Calculated properties

Q: What does r2SCAN meta-GGA give for BiVTe (Pmn2<sub>1</sub>, orthorhombic) (remark: not the ground state)?
A: The conventional cell volume (6 atoms) is 158.6 Å³.

Q: What does r2SCAN meta-GGA give for W<sub>2</sub>AmLiO<sub>8</sub> (P2/c, monoclinic)?
A: The conventional cell volume is 307.7 Å³ and the number of atoms in the cell is 24.

Task: estimate the MACE-MPA-0 (machine-learned potential) result for AlRh (P3m1).
Answer: conventional cell volume 58.33 Å³ and number of atoms in the cell 4

Q: What does PET-OMAD-S (machine-learned potential) give for Ta5W2 (R-3m)?
A: The conventional cell volume (hexagonal axes) is 357.5 Å³ and the number of atoms in the cell is 21.

Task: estimate the DFT-LDA result for CdAu<sub>2</sub>Co<sub>4</sub>Li (Pmmm, orthorhombic).
Answer: conventional cell volume 105.3 Å³ and number of formula units Z 1

Task: estimate the r2SCAN meta-GGA result for Sc2Pd3Ag3 (P63/mmc).
Answer: conventional cell volume 267.5 Å³ and number of formula units Z 2

Task: estimate the HSE06+D3 result for 3R-ZrCl2 (R3m).
Answer: conventional cell volume (hexagonal axes) 194.8 Å³, number of formula units Z 3 and volume per atom 21.65 Å³

Q: What does r2SCAN+rVV10 give for SiC<sub>6</sub>P<sub>2</sub>H<sub>18</sub>Cl<sub>4</sub> (P2<sub>1</sub>/c, monoclinic)?
A: The conventional cell volume (Z = 2) is 672.1 Å³.

Task: estimate the DFT (PBEsol) result for TiHf<sub>2</sub>SiO<sub>8</sub> (P2/m, monoclinic).
Answer: conventional cell volume (Z = 1) 130.2 Å³ and volume per atom 10.85 Å³

Task: estimate the r2SCAN+rVV10 result for MgNa<sub>2</sub>GeTe<sub>4</sub> (I-42m, tetragonal).
Answer: conventional cell volume (Z = 2) 468.5 Å³ and volume per atom 29.28 Å³

Task: estimate the SCAN result for ZnCNi3 (Pm-3m).
Answer: conventional cell volume (5 atoms) 51.49 Å³

Q: What does DFT (PBEsol) give for AlHgZr<sub>3</sub> (Cmmm, orthorhombic)?
A: The conventional cell volume is 404.0 Å³ and the number of formula units Z is 4.

Task: estimate the DFT (PBE) result for Sr<sub>3</sub>H<sub>2</sub>Br<sub>4</sub> (P2<sub>1</sub>/m, monoclinic).
Answer: conventional cell volume (18 atoms) 478.3 Å³

Q: What does DFT (PBEsol) give for FePdLaGe<sub>2</sub> (F222, orthorhombic)?
A: The conventional cell volume (Z = 4) is 364.8 Å³ and the volume per atom is 18.24 Å³.

Task: estimate the r2SCAN+rVV10 result for InCdPSe (Pmn2<sub>1</sub>, orthorhombic).
Answer: conventional cell volume (Z = 2) 214.8 Å³

Q: What does WC give for Zn<sub>3</sub>MgSe<sub>3</sub>Te (P3m1, trigonal)?
A: The conventional cell volume (8 atoms) is 197.2 Å³.